Computed values

## IrScLiH6 [F-43m, cubic]
r2SCAN results
unit-cell volume (36 atoms): 293.4 Å³

## Ga2NaKO4 [I-4, tetragonal]
HSE06 results
unit-cell volume: 227.4 Å³
number of formula units Z: 2
volume per atom: 14.21 Å³

## Ca2TiBiSe6 [R-3]
r2SCAN results
unit-cell volume (hexagonal axes): 818.2 Å³
number of formula units Z: 3

## MnCrAl2B2 [C2/m]
HSE06 results
unit-cell volume (24 atoms): 265.5 Å³

## InO2H [Pmn2_1, orthorhombic]
r2SCAN+rVV10 results
unit-cell volume (8 atoms): 79.44 Å³

## In2Cu2Sn [C2/c]
r2SCAN results
unit-cell volume (20 atoms): 403.3 Å³

## ordered LiTa0.5Nb0.5O3 [R3, rhombohedral]
PBE results
unit-cell volume (hexagonal axes, 30 atoms): 345.0 Å³
volume per atom: 11.50 Å³

## ZrFe2SrO6 [R32, rhombohedral]
PBE results
unit-cell volume (hexagonal axes): 353.0 Å³
number of atoms in the cell: 30

## Ag [R-3m, rhombohedral]
PET-OMAD-S (machine-learned potential) results
unit-cell volume (hexagonal axes): 149.6 Å³
number of atoms in the cell: 9

## L21 SnCoCu2
PBEsol results
unit-cell volume: 212.5 Å³
number of formula units Z: 4

## Tl6SI4 [P4/mnc, tetragonal]
r2SCANh results
unit-cell volume (Z = 2): 857.8 Å³
volume per atom: 38.99 Å³

## InNi4Au [Cmmm, orthorhombic]
PET-OMat-S (machine-learned potential) results
unit-cell volume: 161.1 Å³
number of atoms in the cell: 12

## Ni5Fe7 [Cmmm, orthorhombic]
r2SCAN results
unit-cell volume (24 atoms): 273.6 Å³

## Al2AsP [P-4m2, tetragonal]
r2SCAN+D3(BJ) results
unit-cell volume: 85.83 Å³
number of formula units Z: 1
volume per atom: 21.46 Å³

## Nb4N2SnS [P-6m2, hexagonal]
r2SCAN results
unit-cell volume: 118.1 Å³
number of atoms in the cell: 8

## Te [P3_121, trigonal]
HSE06 results
unit-cell volume: 108.5 Å³
number of atoms in the cell: 3

## GaPtLa2 [Amm2, orthorhombic]
SevenNet-l3i5 (machine-learned potential) results
unit-cell volume: 212.8 Å³
number of atoms in the cell: 8

## InSnP [F-43m]
MS2 results
unit-cell volume: 319.3 Å³
number of atoms in the cell: 12

## Pb2Ti3ZrO4 [Amm2, orthorhombic]
r2SCAN+rVV10 results
unit-cell volume: 303.0 Å³
number of formula units Z: 2

## AuNaCl2 [P4/mmm, tetragonal]
SevenNet-0 (machine-learned potential) results
unit-cell volume (4 atoms): 87.73 Å³

## InGaAsSb [R3m, rhombohedral]
revPBE results
unit-cell volume (hexagonal axes): 373.6 Å³
number of formula units Z: 3

## Ni6Sc3SiB2 [R-3m, rhombohedral]
r2SCAN results
unit-cell volume (hexagonal axes): 430.9 Å³
number of atoms in the cell: 36

## MgFe3O2(PO4)2 [C2]
r2SCAN+U results
unit-cell volume (64 atoms): 711.0 Å³

## InCl3 [C2/m, monoclinic]
optB88-vdW results
unit-cell volume: 413.8 Å³
number of atoms in the cell: 16